PBEsol run on CaSrGe [F-43m, cubic], (1 1 0)-oriented surface, d_slab = 5.2 Å finished: surface ionization potential = 2.87 eV
HSE06 run on CuInTiS4 [Imma] finished: calculated energy band gap = 0.58 eV